Simulation summary

RbTiP2O7 (P2_1/c, monoclinic) / r²SCAN+U / valence band effective density of states N_v at 300 K 7.5e+20 cm^-3 / separation of the two highest valence bands in the VBM spin channel 0.00 eV / absolute energy difference between the majority- and minority-spin VBMs 2.54 eV
Y4ZnN3 (P63/mmc) / r2SCAN / zinc electric field gradient (V_zz) -7.81 ×10²¹ V/m² / (V_xx − V_yy)/V_zz at the Zn site 0.00 / Zn quadrupolar coupling constant C_Q (absolute value) 23.0 MHz / highest nuclear quadrupole resonance frequency of zinc 6.91 MHz
non-crystalline silicon aluminum magnesium oxide (Al/(Si+Al+Mg) = 0.34, Mg/(Si+Al+Mg) = 0.11) / r²SCAN+rVV10 (remark: a learned potential made the glass) / harmonic vibrational heat capacity per unit mass at 500 K 0.995 J/g·K / harmonic vibrational heat capacity per unit mass at 600 K 1.05 J/g·K
Ba2Ta3WO12 (R-3m, rhombohedral) / r²SCAN+U / Ba 5p orbital occupancy per atom 5.9 / barycentre of the filled part of the Ba 5p band referenced to the valence band edge E_v -13.45 eV / Ta 5d orbital occupancy per atom 2.3 / barycentre of the filled part of the Ta 5d band referenced to the valence band edge E_v -5.51 eV / W 5d orbital occupancy per atom 3.2 / barycentre of the filled part of the W 5d band referenced to the valence band edge E_v -5.14 eV
K3MgPu2O9 (P-3m1, trigonal) / r²SCAN shifted to the HSE06 gap / computed offset of the absorption onset above the band gap 0.22 eV / absorption threshold for vertical transitions at α = 10 μm⁻¹ 2.80 eV / 589 nm absorption coefficient due to k-conserving transitions 0.00 per μm / photovoltaic efficiency limit of a 0.5 μm film from direct optical transitions 11.7 %
ordered In0.2Ga0.6Al0.2 (C2/m, monoclinic) / r2SCAN / ε_1 at 633 nm -41 / imaginary part of the relative permittivity at 633 nm 32
AuPd4 (R-3m) / PET-OMat-S (machine-learned potential) / E_form -0.02 eV atom⁻¹
Sr4ScO5 (R-3m, rhombohedral) / r2SCAN / density 4.74 g/cm3 / E_hull (compound itself excluded from the hull) 99 meV atom⁻¹ / cohesive energy of the solid 5.50 eV atom⁻¹ / N(E_F) 0.09 per eV per atom
Ag2ZrS3 (C2/m, monoclinic) / r2SCAN / mean Ag Bader volume 20.6 Å^3 / mean Zr Bader volume 12.7 Å^3 / mean S Bader volume 25.4 Å^3
monolayer antimonene on a graphite electrode / r²SCAN+rVV10 / unrelaxed work of separation W_sep 0.250 J m⁻² / out-of-plane spacing between the 2D layer and the electrode 3.68 angstrom / work function Φ of the contact 4.31 eV / vacuum-level shift ΔE_vac upon sheet adsorption 0.326 eV
LaIrPdSi2 (I-4m2, tetragonal) / r2SCAN / Pd quadrupolar coupling constant C_Q (absolute value) 28.2 MHz / highest nuclear quadrupole resonance frequency of palladium 8.46 MHz / (V_xx − V_yy)/V_zz at the Si site 0.98
NaMnUSe4 (Imma, orthorhombic) / r²SCAN+rVV10 / mean Na Bader volume 9.4 Å^3 / mean Mn Bader volume 12.1 Å^3 / mean U Bader volume 20.6 Å^3 / mean Se Bader volume 34.3 Å^3